Simulation summary

| compound | space group | method | result |
|---|---|---|---|
| orthorhombic TiWAl2Co2 | Imm2 | DFT (PBE) | unit cell volume (12 atoms) 160.2 Å³; volume per atom 13.35 Å³ |
| monoclinic LaCuPdO4 | C2/c | DFT (PBE) | unit cell volume 357.8 Å³; number of formula units Z 4 |
| NbWSi4 | P21/m | DFT (PBEsol) | unit cell volume (12 atoms) 166.6 Å³ |
| tetragonal WSi2 | - | DFT (LDA) | unit cell volume 78.84 Å³; number of formula units Z 2; volume per atom 13.14 Å³ |
| tetragonal Ni10AlGaAs2 | I4/mmm | SevenNet-l3i5 (machine-learned potential) | unit cell volume (28 atoms) 344.9 Å³ |
| Mo2RuCu | Fm-3m | PET-OMat-S (machine-learned potential) | unit cell volume 232.6 Å³; number of formula units Z 4; volume per atom 14.54 Å³ |
| orthorhombic AgNbSiS4 | Pnma | r²SCAN+rVV10 | unit cell volume (Z = 4) 541.8 Å³ |
| rhombohedral Na3CuI4 | R-3m | PET-MAD-S 1.6 (machine-learned potential) | unit cell volume (hexagonal axes, Z = 3) 723.6 Å³; volume per atom 30.15 Å³ |
| tetragonal Cs2CdSnTe4 | I-42m | r²SCAN+rVV10 | unit cell volume 621.0 Å³; number of formula units Z 2 |
| cubic LiSr2Mg | Pm-3m | DFT (r2SCAN) | unit cell volume 607.2 Å³; number of atoms in the cell 16 |
| tetragonal Rb2MgSiS4 | I-42m | DFT (r2SCAN) | unit cell volume 408.6 Å³; number of atoms in the cell 16; volume per atom 25.54 Å³ |
| ZnHgS2 | P3m1 | PBE0 | unit cell volume 182.5 Å³; number of formula units Z 2 |
| As8O11 | P1 | DFT (r2SCAN) | unit cell volume (Z = 2) 643.0 Å³ |
| trigonal CdHgSeTe | P3m1 | PET-OMat-S (machine-learned potential) | unit cell volume 133.7 Å³; number of formula units Z 1 |
| triclinic SrLa2Mg3Sb2O12 | P1 | r²SCANh | unit cell volume 243.8 Å³; number of atoms in the cell 20 |
| cubic Sr3SbI3 | I4_132 | DFT (r2SCAN) | unit cell volume (56 atoms) 2422 Å³ |